DFT results

PBEsol gives Fe<sub>2</sub>CoPt<sub>2</sub>Ni<sub>3</sub> (space group Pmmm, no. 47) a volume of the conventional unit cell of 95.44 Å³ and a number of atoms in the cell of 8.